{"formula": "Cr2Co5Ni intermetallic", "sg": "I4/mmm, #139", "xc": "PBEsol", "remark": "doubtful; another spin order may be lower", "magnetic moment [μB per formula unit]": 0.66}
{"formula": "uranium cobalt platinum germanide (U2CoPtGe)", "sg": "Pmc2_1, #26", "xc": "r²SCAN", "remark": "another spin order may be lower", "magnetic moment [μB per formula unit]": 2.78}
{"formula": "A15 Ti3Au", "xc": "HSE06+D3", "magnetic moment [μB per formula unit]": 0.1}
{"formula": "cadmium vanadium fluoride (CdVF6)", "sg": "R-3, #148", "xc": "r2SCAN+U", "remark": "the magnetic order is undecided", "magnetic moment [μB per formula unit]": 1.00}
{"formula": "HfCo6Pd8 intermetallic", "sg": "P-3, #147", "xc": "r²SCAN", "remark": "the magnetic order is undecided", "magnetic moment [μB per formula unit]": 11.56}
{"formula": "PtRe2Se2Te4", "sg": "P-6m2, #187", "xc": "HSE06", "remark": "another spin order may be lower", "magnetic moment [μB per formula unit]": 2.24}
{"formula": "lithium iron fluoride (LiFeF4)", "sg": "Immm, #71", "xc": "r2SCAN+U", "magnetic moment [μB per formula unit]": 0.00}
{"formula": "Hf2I3Br3", "sg": "P-62m, #189", "xc": "r²SCAN", "magnetic moment [μB per formula unit]": 0.00}